First-principles data

Compound, Symmetry, Theory, Bulk modulus [GPa], expt.
YIn₇, "Fm3̄m, no. 225", DFT (r2SCAN), 50, -
CsCu₂BrCl₂, "P2₁/m, no. 11", r2SCAN+rVV10, 21, -
InSn2Sb, I-42d, r2SCAN+rVV10, 42, -
Sc5Mg, Cm, DFT (r2SCAN), 53, -
Ni₄Ir, "I4/m, no. 87", DFT (r2SCAN), 239, -
CrPd5Cu4, P4/mmm, DFT (r2SCAN), 167, -
Ta2O5, Pbam, DFT (r2SCAN), 23, -
Au₃Pd, "I4/mmm, no. 139", DFT (PBEsol), 182, -
Th3Pt4, R-3, DFT (r2SCAN), 136, -
ScZrTc4, F-43m, DFT (r2SCAN), 214, -
TaW₅Mo, "Fmm2, no. 42", MACE-MPA-0 (machine-learned potential), 344, -
ordered Mg₀.₂Cd₀.₈S, "I4̄m2, no. 119", r2SCAN+rVV10, 63, -
Mg₂Pd₉Cu, "P4/mmm, no. 123", DFT (r2SCAN), 154, -
BaSrAuIn, Amm2, DFT (r2SCAN), 25, -
Zr₆CuPb₂, "P6̄2m, no. 189", DFT (r2SCAN), 109, -
YLuIn2Al4, P4/mmm, DFT (r2SCAN), 74, -
YGeS, "P4/nmm, no. 129", HISS, 89, -
niobium oxide arsenate, "C2/c, no. 15", r2SCAN+rVV10, 252, -
HfZrAg, I4mm, DFT (r2SCAN), 114, -
zinc-blende gallium antimonide, "F4̄3m, no. 216", OFR2, 63, bulk modulus 57.92 GPa
Mg₃Rh₃Bi, "R3̄m, no. 166", DFT (r2SCAN), 112, -
KVHSe₂O₇, "P2₁/m, no. 11", r2SCAN+U, 37, -
Sc₈SbAs₃Te₄, "R3̄m, no. 166", DFT (r2SCAN), 75, -
DySb, Fm-3m, r2SCAN+rVV10, 68, -